* MnFeB2 (Pmc21): DFT-PBE total magnetic moment 3.2 μB per formula unit
* Ne2MoS2 (P3m1): r2SCAN+rVV10 total magnetic moment 0.00 μB per formula unit
* Pb(SCN)Cl (Pnma): r2SCAN+rVV10 total magnetic moment 0.00 μB per formula unit
* SmCuIn (P-62m): DFT-r2SCAN (remark: 4f moments left out) total magnetic moment 0.00 μB per formula unit
* MnPd7 (Fm-3m): DFT-r2SCAN total magnetic moment 6.43 μB per formula unit
* Fe6TeSe5 (R3): DFT-PBE total magnetic moment 0.00 μB per formula unit
* Ni3PdSb3 (R-3m): DFT-r2SCAN total magnetic moment 0.00 μB per formula unit
* CuAu2GeP2 (R-3m): r2SCAN+rVV10 total magnetic moment 0.00 μB per formula unit
* FeTiF6 (P-1): r2SCAN+U total magnetic moment 0.00 μB per formula unit
* Fe3CuO (Pm-3m): DFT-PBEsol (remark: another spin order may be lower) total magnetic moment 6.81 μB per formula unit
* KHf2O3F3 (P-6): DFT-r2SCAN total magnetic moment 0.00 μB per formula unit
* Zr2NbAl2 (P4/mbm): DFT-r2SCAN total magnetic moment 0.00 μB per formula unit
* PbBiAsTe (P4/mmm): r2SCAN+rVV10 total magnetic moment 0.00 μB per formula unit
* Ca4Co3C5 (P-1): DFT-r2SCAN total magnetic moment 0.00 μB per formula unit
* Na5OsO6 (C2/m): DFT-r2SCAN total magnetic moment 1.00 μB per formula unit
* BaCaMn4P4 (Pm): DFT-r2SCAN (remark: another spin order may be lower) total magnetic moment 15.75 μB per formula unit